crystal, symmetry, theory, result
TaHS2, R3m, r2SCAN+rVV10, monolayer electron affinity χ 4.09 eV; monolayer thickness between outermost atomic centers 3.25 Å; strain ε of the layer when freed from the bulk 0.0 %; centre-to-centre layer separation in the crystal 6.33 Å; shortest distance between atoms in adjacent layers 3.63 Å
Cd2ZrF8·6H2O, C2/c, r2SCAN+rVV10, monolayer electron affinity χ 1.60 eV; monolayer thickness between outermost atomic centers 6.56 Å; centre-to-centre layer separation in the crystal 5.86 Å; shortest distance between atoms in adjacent layers 1.64 Å
KRe₂O₄F₇, "P2/c, no. 13", r2SCAN+rVV10, monolayer electron affinity χ 5.51 eV; monolayer thickness between outermost atomic centers 7.13 Å; centre-to-centre layer separation in the crystal 7.17 Å; shortest distance between atoms in adjacent layers 2.88 Å
In(IO₃)₃, "R3̄, no. 148", r2SCAN+rVV10, monolayer electron affinity χ 3.06 eV; monolayer thickness between outermost atomic centers 3.00 Å; strain ε of the layer when freed from the bulk 0.6 %; centre-to-centre layer separation in the crystal 4.69 Å; shortest distance between atoms in adjacent layers 2.78 Å
Cd(XeF₂)(BF₄)₂, "P2₁/c, no. 14", r2SCAN+rVV10, monolayer electron affinity χ 4.60 eV; monolayer thickness between outermost atomic centers 10.97 Å; centre-to-centre layer separation in the crystal 9.84 Å; shortest distance between atoms in adjacent layers 2.71 Å
SbSiSe₃, "R3̄, no. 148", r2SCAN+rVV10, monolayer electron affinity χ 4.16 eV; monolayer thickness between outermost atomic centers 3.69 Å; strain ε of the layer when freed from the bulk -0.2 %; centre-to-centre layer separation in the crystal 6.79 Å; shortest distance between atoms in adjacent layers 3.81 Å
Ta2VS6, Cm, r2SCAN+rVV10, monolayer electron affinity χ 5.84 eV; monolayer thickness between outermost atomic centers 3.07 Å; strain ε of the layer when freed from the bulk 0.0 %; centre-to-centre layer separation in the crystal 6.13 Å; shortest distance between atoms in adjacent layers 3.58 Å